With HSE, we obtain for KNdW2O8 (C2/m) an electronic permittivity of 3.64, a lowest optical vibration at Γ of 61 cm⁻¹ and a highest vibration at Γ, with the longitudinal shift of 976 cm⁻¹.
Calculations on Zn2NF (I-42d) with HSE yield an electronic permittivity of 3.97, a refractive index of 1.99, a birefringence of 0.000, a reflectance below the gap of 0.110 and an electronic polarisability of 6.25 Å³ per formula unit.
Calculations on trigonal YTiTaO6 (yttrium titanium tantalate) (No. 163) with r²SCAN (remark: has imaginary modes) yield an electronic permittivity of 4.63, a refractive index of 2.15, a birefringence of 0.273, a reflectance below the gap of 0.134, an electronic polarisability of 14.6 Å³ per formula unit and a highest polar longitudinal frequency of 742 cm-1.
Calculations on Sr2FeH6 (Fm-3m) with HSE yield an electronic permittivity of 3.79, a refractive index of 1.95, a birefringence of 0.000, a reflectance below the gap of 0.103 and an electronic polarisability of 11.7 Å³ per formula unit.
With r2SCAN+rVV10 and PBEsol+U, we obtain for orthorhombic MnSbS2Cl (No. 62) an electronic permittivity of 8.21, an ionic permittivity of 19.0, a refractive index of 2.86, a birefringence of 0.512, a reflectance below the gap of 0.233 and an electronic polarisability of 18.3 Å³ per formula unit.
With HSE, we obtain for orthorhombic Ca2RuO4 (dicalcium ruthenate) (No. 61) an electronic permittivity of 4.93, a refractive index of 2.22, a birefringence of 0.138, a reflectance below the gap of 0.144 and an electronic polarisability of 12.1 Å³ per formula unit.
With r²SCAN, we obtain for tetragonal AgZn2AlO4 (No. 121) an electronic permittivity of 4.17, an ionic permittivity of 4.75, a refractive index of 2.04, a birefringence of 0.039, a reflectance below the gap of 0.117 and an electronic polarisability of 11.9 Å³ per formula unit.
With HSE, we obtain for Ag2SiSe3 (Cc) an electronic permittivity of 7.14, a refractive index of 2.67, a birefringence of 0.252, a reflectance below the gap of 0.207 and an electronic polarisability of 22.2 Å³ per formula unit.
Calculations on perovskite copper selenite (No. 62) with r2SCAN and HSE06 yield an electronic permittivity of 4.26, an ionic permittivity of 5.60, a refractive index of 2.06, a birefringence of 0.168, a reflectance below the gap of 0.120 and an electronic polarisability of 7.32 Å³ per formula unit.
Calculations on rhombohedral Cu3PtO6 (No. 146) with HSE yield an electronic permittivity of 16.3, a refractive index of 4.03, a birefringence of 0.048, a reflectance below the gap of 0.363 and an electronic polarisability of 20.0 Å³ per formula unit.
Calculations on rhombohedral Ag3VSeS3 (No. 160) with r2SCAN and r2SCAN+rVV10 yield an electronic permittivity of 5.69, an ionic permittivity of 0.50, a refractive index of 2.39, a birefringence of 0.059, a reflectance below the gap of 0.168 and an electronic polarisability of 30.7 Å³ per formula unit.
With r²SCAN, we obtain for tetragonal AgZn2GaS4 (No. 121) an electronic permittivity of 5.85, an ionic permittivity of 3.00, a refractive index of 2.42, a birefringence of 0.019, a reflectance below the gap of 0.172 and an electronic polarisability of 24.2 Å³ per formula unit.
With r²SCAN, we obtain for SrAl2O4 (P21) an electronic permittivity of 2.75, an ionic permittivity of 6.08, a refractive index of 1.66, a birefringence of 0.010, a reflectance below the gap of 0.062 and an electronic polarisability of 8.44 Å³ per formula unit. When SrAl2O4 (P21) is measured, the refractive index is 1.663 (at 589 nm, greatest principal value).
With HSE, we obtain for monoclinic GaTa(PO4)2(SO4) (No. 9) an electronic permittivity of 2.77, a refractive index of 1.66, a birefringence of 0.033, a reflectance below the gap of 0.062 and an electronic polarisability of 20.3 Å³ per formula unit.
Calculations on BaLaBiNiO6 (P1) with r2SCAN+U and HSE06 yield an electronic permittivity of 4.98, an ionic permittivity of 13.6, a refractive index of 2.23, a birefringence of 0.060, a reflectance below the gap of 0.145 and an electronic polarisability of 18.8 Å³ per formula unit.
With HSE, we obtain for monoclinic Ti2Si2O7 (No. 12) an electronic permittivity of 3.45, a refractive index of 1.86, a birefringence of 0.055, a reflectance below the gap of 0.090 and an electronic polarisability of 13.0 Å³ per formula unit.
Calculations on YHfTaO6 (P312) with r2SCANh yield an electronic permittivity of 3.99, a lowest optical vibration at Γ of 61 cm⁻¹ and a highest vibration at Γ, with the longitudinal shift of 758 cm⁻¹.
With r²SCAN, we obtain for hexagonal Dy3WO6(BO3) (No. 173) an electronic permittivity of 4.12, an ionic permittivity of 10.7, a refractive index of 2.03, a birefringence of 0.029, a reflectance below the gap of 0.116 and an electronic polarisability of 20.0 Å³ per formula unit.
With HSE, we obtain for orthorhombic Ba2La2Se5 (No. 64) an electronic permittivity of 6.28, a refractive index of 2.51, a birefringence of 0.099, a reflectance below the gap of 0.184 and an electronic polarisability of 41.4 Å³ per formula unit.
Calculations on orthorhombic K2FeF5 (No. 62) with r2SCAN+U and HSE06 yield an electronic permittivity of 2.15, an ionic permittivity of 5.59, a refractive index of 1.47, a birefringence of 0.013, a reflectance below the gap of 0.036 and an electronic polarisability of 7.90 Å³ per formula unit.
Calculations on Mg2SiO4 (Cmc21) with r2SCAN0 yield an electronic permittivity of 2.94, a lowest optical vibration at Γ of 108 cm⁻¹ and a highest vibration at Γ, with the longitudinal shift of 967 cm⁻¹.
Calculations on orthorhombic Rb2LiVO4 (No. 36) with r²SCAN yield an electronic permittivity of 2.77, an ionic permittivity of 4.62, a refractive index of 1.66, a birefringence of 0.026, a reflectance below the gap of 0.062 and an electronic polarisability of 11.9 Å³ per formula unit.
With r2SCAN and r2SCAN+rVV10, we obtain for tetragonal Al2TeSe4 (No. 87) an electronic permittivity of 7.98, an ionic permittivity of 8.37, a refractive index of 2.83, a birefringence of 0.634, a reflectance below the gap of 0.228 and an electronic polarisability of 30.2 Å³ per formula unit.
With HSE, we obtain for Cu2CdSiTe2S2 (C2) an electronic permittivity of 7.65, a refractive index of 2.77, a birefringence of 0.095, a reflectance below the gap of 0.220 and an electronic polarisability of 30.6 Å³ per formula unit.